Computed values

WRe intermetallic (Pm$\bar{3}$m, no. 221)
functional: r2SCAN
magnetic moment: 0.00 μB per formula unit

thallium osmium oxide Tl$_4$OsO$_5$ (I4, no. 79)
functional: rev-vdW-DF2
magnetic moment per formula unit: 0.00 μB

lithium indium aluminum sulfide Li$_2$InAlS$_4$ (I$\bar{4}$, no. 82)
functional: r2SCAN+rVV10
net magnetic moment per formula unit: 0.00 μB

zirconium vanadium sulfide ZrVS$_4$ (P$\bar{3}$m1, no. 164)
functional: PBE+D3(BJ)
remark: another spin order may be lower
total spin moment: 1.02 μB per formula unit